Compound  Symmetry  Case  Method  Remark  Result
Cs₃PaSn₂Te₆  C2/m, no. 12  -  r2SCAN+rVV10  -  volume 40.2 Å³ per atom
Cu₂Zn₃  P3̄m1, no. 164  -  r2SCAN  -  wavelength (dip in reflectance) 420 nm; reflectance (dip in reflectance) 47 %
InMnGaF₆  P312, no. 149  ε_biax = +3% in the (0001) plane  PBEsol  -  lowest optical phonon at the zone centre (negative if imaginary) 52.75 cm⁻¹
La2PS  R-3m  -  r2SCAN+rVV10  -  volume 26.5 Å³ per atom
BaBi₆O₄(PO₄)₄  P1̄, no. 2  300 K  r2SCAN  -  cubic forces at classical thermal displacements percent of harmonic 13; four phonon percent of heat carrying phonons scattering 19; tunnelling percent of conductivity 45
rock-salt NaF  Fm-3m  -  r2SCAN  -  rms displacement along one axis at 298 K (Na) 0.102 Å; rms displacement along one axis at 298 K (F) 0.102 Å
K₂NaNpBr₆  P2₁/c, no. 14  -  r2SCAN+rVV10  -  magnetisation 0.14 T
Hf₂CoRhAs₂  Pm, no. 6  -  r2SCAN shifted to the HSE06 gap  -  theoretical onset above band gap 0.20 eV; onset of direct absorption at 10 per μm 2.23 eV; direct absorption at 589 nm 8.2 per μm; efficiency of an ideal solar cell 0.5 μm thick by direct absorption 26.1 %
Sc3Ni7B2  Cmmm  (131) surface, no spin  r2SCAN  -  work function 4.08 eV
VSbSe3  Pnma  at 300 K  r2SCAN+rVV10  -  lattice thermal conductivity within one 100 nm grain (a) 0.93 W/(m K); lattice thermal conductivity within one 100 nm grain (b) 4.2 W/(m K); lattice thermal conductivity within one 100 nm grain (c) 0.53 W/(m K)
Sr3IrO6  P21/c  -  r2SCAN  -  bulk over shear modulus 2.41; longitudinal sound speed 5.36 km/s; transverse sound speed 2.77 km/s; mean sound speed 3.10 km/s; Debye temperature 377 K; minimum lattice thermal conductivity 1.0 W/(m K)
BaCr₅Se₈  C2/m, no. 12  -  r2SCAN  has imaginary modes  most imaginary phonon frequency -38 cm-1; highest phonon frequency 281 cm-1
TaMnPd6  P4/mmm  -  r2SCAN  -  volume 15.1 Å³ per atom
Hf₄Co₃Al₁₆  P4/mmm, no. 123  -  r2SCAN  -  states at the Fermi level per eV per atom of its element (Hf 5d) 0.65; states at the Fermi level per eV per atom of its element (Co 3d) 0.57; states at the Fermi level per eV per atom of its element (Al 3p) 0.13
Sc₄FeZn₃  P4/mmm, no. 123  -  r2SCAN  -  site moments (Fe) 2.40 μB
PdO₂F  C222₁, no. 20  -  PBEsol  -  lowest optical phonon at the zone centre (negative if imaginary) 117.5 cm⁻¹
Co₆AlGaSi₄  P6/mmm, no. 191  -  HISS  doubtful  spin polarisation near the Fermi level 5.38 %
Mg2Ag5Al  Pbam  -  r2SCAN  -  colour CIELAB (L*) 88; colour CIELAB (a*) -1; colour CIELAB (b*) 2; colour CIELAB (C*) 2
BaTa₂F₁₂  P1, no. 1  -  r2SCAN + SOC  -  valence spin splitting 4 meV; conduction spin splitting 19 meV; conduction spin splitting coefficient α 0.08 eV Å
Hf₃PtC₂  P3̄m1, no. 164  -  r2SCAN  -  energy of formation -1.00 eV per atom
SrTi₄N₆  Cmcm, no. 63  -  r2SCAN shifted to the HSE06 gap  -  theoretical onset above band gap 0.25 eV; onset of direct absorption at 10 per μm 1.59 eV; direct absorption at 589 nm 11 per μm; efficiency of an ideal solar cell 0.5 μm thick by direct absorption 25.7 %
C₂₆H₃₆B₁₀O₈  P1̄, no. 2  -  r2SCAN+rVV10  -  nearest neighbours (C–H) 1.08 Å; nearest neighbours (H–B) 1.18 Å; nearest neighbours (C–O) 1.21 Å; nearest neighbours (C–C) 1.39 Å
platinum substitution for cobalt at the type A interface between CoSi₂(111) and Si(111)  -  1.95·10¹⁴ at./cm²  r2SCAN  another sort of site lies lower; the contact is strongly strained; an idealized interface; this method failed its lab check  segregation energy (from the interior of CoSi2) 0.49 eV
Cu₂Al₂TeS₃  C2, no. 5  vanadium atom occupying a Cu lattice site, in the growth regime where the defect forms most readily  r2SCAN with HSE06 band edges  -  formation energy with Fermi level in mid gap 1.30 eV